DFT-r2SCAN run on lanthanum cobalt phosphide LaCo3P2 in #59 finished: states at the Fermi level = 0.54 per eV per atom
DFT-r2SCAN run on lithium copper chloride Li6CuCl8 in #139 finished: mean electron mass = 5.70 electron masses
DFT-r2SCAN run on YRh5 on a GaN(0001) substrate finished: interface energy = 0.83 J/m²
DFT-r2SCAN run on intermetallic Mg4Co2In5 in #10 finished: field gradient Vzz (Co) = -2.33 ×10²¹ V/m², field gradient's asymmetry (Co) = 0.37, quadrupole coupling size (Co) = 23.7 MHz, highest NQR line (Co) = 5.00 MHz
DFT-r2SCAN run on calcium zinc germanide Ca2Zn5Ge3 in #72 finished: interband ε2 (3 eV) = 20, interband ε2 (5 eV) = 6.9
r2SCAN+rVV10 run on C17H14Cl2O3 in P-1 finished: mean electron mass = 11.00 electron masses
r2SCAN+U+rVV10 shifted to the HSE06 gap run on TlMoCl6 in R-3m finished: calculated onset above band gap = 0.13 eV, onset of direct absorption at 10 per μm = 2.00 eV, direct absorption at 589 nm = 18 per μm, efficiency of an ideal solar cell 0.5 μm thick by direct absorption = 27.7 %
DFT-HSE06 run on a-In40O60 (at.%), v(In) defect, mean value for the sites sampled (remark: this method failed its lab check; a learned potential made the glass) finished: transition level above valence band (-2/-3) = 1.43 eV, transition level below conduction band (-2/-3) = 0.69 eV, transition level above valence band (-1/-3) = 1.82 eV, transition level below conduction band (-1/-3) = 0.30 eV
DFT-HSE06 run on AgGeIrO6 in #15 finished: sizes of the largest moments within atomic spheres (Ir) = 1.08 μB, sizes of the largest moments within atomic spheres (Ag) = 0.51 μB, sizes of the largest moments within atomic spheres (O) = 0.17 μB
DFT-r2SCAN run on sodium neodymium sulfide NaNdS2 in #166, at T = 300 K finished: median free path (heat carriers) = 19 nm, median speed (heat carriers) = 2.4 km/s, median lifetime (heat carriers) = 7.2 ps
HSE06+SOC run on YPSe4 in #2, conduction electrons finished: highest power factor over relaxation time (300 K) = 7.6 ×10¹⁰ W/(m K² s), highest power factor over relaxation time (600 K) = 17 ×10¹⁰ W/(m K² s), highest power factor over relaxation time (900 K) = 26 ×10¹⁰ W/(m K² s)
DFT-r2SCAN run on intermetallic VNi4Pd3 in #139 finished: field gradient Vzz (V) = 0.24 ×10²¹ V/m², field gradient's asymmetry (V) = 0.00, quadrupole coupling size (V) = 0.298 MHz, highest NQR line (V) = 0.064 MHz, field gradient Vzz (Ni) = -2.30 ×10²¹ V/m², field gradient's asymmetry (Ni) = 0.11
DFT-r2SCAN run on intermetallic SrIrZnSn in #160 finished: nearest neighbours (Ir–Zn) = 2.58 Å, nearest neighbours (Ir–Sn) = 2.73 Å, nearest neighbours (Sr–Ir) = 3.28 Å
DFT-r2SCAN run on gallium oxide GaO in #41 finished: calculated band gap = 2.30 eV
r2SCAN+U+rVV10 run on VO(OH)2 in #15 finished: rms displacement at 298 K (H, a) = 0.141 Å, rms displacement at 298 K (H, b) = 0.129 Å, rms displacement at 298 K (H, c) = 0.145 Å
DFT-PBEsol run on indium zinc zirconium nitride In2ZnZrN4 in #6 finished: hole mass (harmonic mean over directions) = 0.368 m_e, shear modulus (Hill average) = 48.56 GPa, Young's modulus (Hill average) = 130.5 GPa, Poisson's ratio (Hill average) = 0.344, longitudinal speed of sound in a polycrystal = 5.678 km/s
r2SCAN+rVV10 run on Fm-3m LaTe(100) on Im-3m W(100) finished: work of separation = 2.76 J/m², shortest distance across = 2.87 Å, contact potential = -1.48 eV
DFT-HSE06 run on Cd7S5Se2 in #160 finished: calculated smallest direct gap = 1.653 eV
PET-OMat-S (machine-learned potential) run on intermetallic La3LuCu4Sn2 in #38 finished: bulk modulus = 61 GPa
DFT-HSE06 run on magnesium cadmium sulfide MgCd5S6 in #21 finished: mean electron mass = 0.19 electron masses
DFT-r2SCAN run on intermetallic MgAu2Ga in #194, (10-10) surface plane, outermost layer a half layer of Ga, subsurface MgAu2 finished: outer atoms move out from slab middle (Ga) = 0.06 Å
DFT-r2SCAN run on CaPtAs2O8 in C2/m finished: volume = 13.0 Å³ per atom
MACE-MPA-0 (machine-learned potential) run on NbVPd2 in P4/mmm (remark: without LO-TO splitting) finished: top optical phonon = 206 cm⁻¹
DFT-r2SCAN run on intermetallic Ti2MoCo6Ni3 in #160 finished: largest atomic moment = 0.99 μB, magnetisation = 0.33 T, size of the spin polarisation at Fermi level = 38 %, lead of parallel spins over the best other order = 6 meV per magnetic atom